Calculated properties

BiMgVO5 [P21/c], Bi_Mg defect
functional: r2SCAN with HSE06 band edges
remark: further charges may be stable
transition level above valence band (+1/0): 4.14 eV
transition level below conduction band (+1/0): 0.26 eV

monoclinic hafnium dioxide [P21/c], N_i-N_i pair
functional: PBE0
remark: the host may rearrange around N_i–N_i(-4); N_i–N_i(-4) may not be converged; N_i–N_i(-6) can rearrange into a lower defect; N_i–N_i(-6) is lower with its parts further apart; the host may rearrange around N_i–N_i(-6); N_i–N_i(-6) may not be converged
transition level above valence band (-4/-6): 5.39 eV

β-trisilicon tetranitride [P63/m], Pd_i defect
functional: r2SCAN with HSE06 band edges
transition level above valence band (+2/+1): 0.67 eV
transition level below conduction band (+2/+1): 5.10 eV
transition level above valence band (+1/0): 2.07 eV
transition level below conduction band (+1/0): 3.70 eV
transition level above valence band (0/-1): 4.93 eV
transition level below conduction band (0/-1): 0.83 eV

Ge2SiO6 [C2/c], Al_Si defect
functional: HSE06 hybrid DFT
remark: further charges may be stable
transition level above valence band (0/-1): 1.45 eV
transition level below conduction band (0/-1): 4.46 eV

ordered AgBSe0.5S1.5 [C2], N_Se defect
functional: r2SCAN with HSE06 band edges
transition level above valence band (0/-1): 0.18 eV
transition level below conduction band (0/-1): 2.56 eV

Sc4SeS5 [C2/m], N on S's site, site 4i at 0.34 0 0.67
functional: HSE06 hybrid DFT
transition level above valence band (+1/-1): 0.72 eV
transition level below conduction band (+1/-1): 0.27 eV

C4H6N8S2 [P21/c], O_N defect, 4e Wyckoff site, (x, y, z) = (0.07, 0.72, 0.49)
functional: r2SCAN+rVV10 with HSE06 band edges
transition level above valence band (+1/0): 0.81 eV
transition level below conduction band (+1/0): 3.75 eV
transition level above valence band (0/-1): 2.94 eV
transition level below conduction band (0/-1): 1.62 eV

Ag2ScInO4 [P-3m1], In_Ag defect
functional: HSE06 hybrid DFT
remark: further charges may be stable
transition level above valence band (+2/+1): 0.95 eV
transition level below conduction band (+2/+1): 1.23 eV
transition level above valence band (+1/0): 1.36 eV
transition level below conduction band (+1/0): 0.82 eV

alpha-aluminium oxide, F_O-C_Al pair
functional: PBE0
remark: C_Al–F_O can rearrange into a lower defect
transition level above valence band (+3/+2): 0.61 eV
transition level above valence band (+2/+1): 4.77 eV
transition level above valence band (+1/0): 5.12 eV

Ba2Bi2O5 [P21/c], Sn on Bi's site
functional: DD-RSH-CAM
transition level above valence band (+1/-1): 2.42 eV
transition level below conduction band (+1/-1): 1.40 eV

amorphous indium-gallium-zinc-oxygen (14.3 at.% In, 14.3 at.% Ga, 14.3 at.% Zn and 57.1 at.% O), N_O defect, avg. over sites
functional: HSE06 hybrid DFT
remark: this method failed its lab check; a learned potential made the glass
transition level above valence band (+1/0): 1.81 eV
transition level below conduction band (+1/0): 0.88 eV
transition level above valence band (0/-1): 1.69 eV
transition level below conduction band (0/-1): 1.00 eV
transition level above valence band (+1/-1): 1.75 eV
transition level below conduction band (+1/-1): 0.94 eV

h-boron nitride, Ca_B defect
functional: r2SCAN+rVV10 with HSE06 band edges
transition level above valence band (+1/0): 1.46 eV
transition level below conduction band (+1/0): 4.06 eV
transition level above valence band (0/-1): 2.50 eV
transition level below conduction band (0/-1): 3.02 eV

Ba2Si5N8 [Pmn21], C_N defect, 2a position with (x, y, z) = (0, 0.58, 0.1)
functional: r2SCAN with HSE06 band edges
remark: further charges may be stable
transition level above valence band (0/-1): 1.44 eV
transition level below conduction band (0/-1): 2.69 eV

ZnGaAlO4 [Imma], Si on Al's site
functional: r2SCAN with HSE06 band edges
transition level above valence band (+1/0): 5.05 eV
transition level below conduction band (+1/0): 0.05 eV

tellurite (tellurium(IV) oxide), Cu_i defect
functional: HSE06 hybrid DFT
transition level above valence band (+2/+1): 1.44 eV
transition level below conduction band (+2/+1): 1.85 eV

RbGe3As3 [Pnma], Se_As defect, 4c site (0.12, 0.25, 0.42)
functional: HSE06 hybrid DFT
transition level above valence band (+1/-1): 0.89 eV
transition level below conduction band (+1/-1): 0.33 eV

CdSiAsP [I212121], H_i defect
functional: HSE06 hybrid DFT
transition level above valence band (+1/-1): 1.24 eV
transition level below conduction band (+1/-1): 0.60 eV

anatase TiO2 [I41/amd], Y on Ti's site next to a vacancy of O
functional: r2SCAN meta-GGA
remark: Y_Ti–v_O(+1) is lower with its parts further apart
transition level above valence band (+2/+1): 0.08 eV

HfZrO4 [Pc], Mg on Hf's site next to W on Hf's site, an ordered alloy
functional: r2SCAN meta-GGA
remark: the host may rearrange around Mg_Hf–W_Hf(+3); the host may rearrange around Mg_Hf–W_Hf(+2)
transition level above valence band (+3/+2): -0.07 eV

ScAlTeO6 [P-31c], Ce_Sc defect
functional: HSE06 hybrid DFT
transition level above valence band (+1/0): 2.89 eV
transition level below conduction band (+1/0): 2.40 eV

Nb3Sb2Te5 [I-43m], I_Te defect, Wyckoff position 12d at (0.25, 0.5, 0)
functional: r2SCAN with HSE06 band edges
transition level above valence band (+1/0): 1.24 eV
transition level below conduction band (+1/0): 0.01 eV

GaAlTe3 [Cc], Te on Ga's site
functional: HSE06 hybrid DFT
remark: further charges may be stable
transition level above valence band (+3/+1): 0.10 eV
transition level below conduction band (+3/+1): 1.30 eV
transition level above valence band (+1/0): 0.44 eV
transition level below conduction band (+1/0): 0.97 eV
transition level above valence band (0/-1): 0.51 eV
transition level below conduction band (0/-1): 0.89 eV

CdAlSbS [R3m], N_S defect
functional: DD-RSH-CAM
transition level above valence band (0/-1): 0.05 eV
transition level below conduction band (0/-1): 1.20 eV

V2O3(SeO3)2 [P21/c], interstitial Li
functional: r2SCAN+rVV10 with HSE06 band edges
remark: further charges may be stable
transition level above valence band (+1/0): 2.51 eV
transition level below conduction band (+1/0): 0.79 eV

ordered W0.5Mo0.5S2 [P-3m1], Fe_W defect
functional: r2SCAN+rVV10 with HSE06 band edges
remark: further charges may be stable
transition level above valence band (+1/0): 0.32 eV
transition level below conduction band (+1/0): 1.02 eV
transition level above valence band (0/-1): 0.56 eV
transition level below conduction band (0/-1): 0.78 eV

calcium monophosphide [P-62m], O_P defect, 4h site at (1/3, 2/3, 0.2)
functional: DD-RSH-CAM
remark: further charges may be stable
transition level above valence band (+1/-1): 0.29 eV
transition level below conduction band (+1/-1): 0.88 eV

zirconium(IV) molybdate [C2/m], Nb_Mo defect
functional: DD-RSH-CAM
transition level above valence band (+3/+2): 1.63 eV
transition level below conduction band (+3/+2): 4.28 eV
transition level above valence band (0/-1): 2.51 eV
transition level below conduction band (0/-1): 3.40 eV

BiInTe2 [R3m], Te_In defect
functional: HSE06 hybrid DFT
remark: further charges may be stable; The perfect crystal gains by a distortion that a defect or a carrier set off in another calculation, so it is probably unstable at 0 K, and these numbers are for the undistorted form
transition level above valence band (+1/0): 0.15 eV
transition level below conduction band (+1/0): 0.00 eV

KSi2P3 [C2/c], v_K defect, 8f site at (0.08, 0.19, 0.07)
functional: r2SCAN with HSE06 band edges
remark: further charges may be stable
transition level above valence band (0/-1): 0.35 eV
transition level below conduction band (0/-1): 1.33 eV

ScGeSbO6 [P42nm], v_Sb defect
functional: r2SCAN with HSE06 band edges
transition level above valence band (0/-1): 1.48 eV
transition level below conduction band (0/-1): 2.31 eV
transition level above valence band (-1/-2): 2.11 eV
transition level below conduction band (-1/-2): 1.68 eV

Sr2AlGeP [P21/m], B_Ge defect
functional: r2SCAN+rVV10 with HSE06 band edges
transition level above valence band (0/-1): 0.38 eV
transition level below conduction band (0/-1): 0.30 eV

Na2PdP2O7 [C2/c], N_O defect, 4e Wyckoff site, (x, y, z) = (0, 0.53, 0.25)
functional: r2SCAN with HSE06 band edges
remark: further charges may be stable
transition level above valence band (0/-1): 1.84 eV
transition level below conduction band (0/-1): 1.86 eV